First-principles data

HSE06 predicts that LuScCu2O2Te2 (#99) has a volume of the unit cell of 140.2 Å³ and a number of formula units Z of 1.